Cs2Ca3Br8 (C2/m) was studied in derived from DFT (r2SCAN), where its r2SCAN mean-field band gap underlying one-shot GW equals 5.17 eV. Sc3VO6 (R-3) (start: r²SCAN) was studied in DFT (r2SCAN), where its r2SCAN mean-field band gap underlying one-shot GW equals 0.74 eV. Within DFT (r2SCAN), CrGeSbO6 (P42nm) (start: r²SCAN) is found to have a r2SCAN mean-field band gap underlying one-shot GW of 2.06 eV.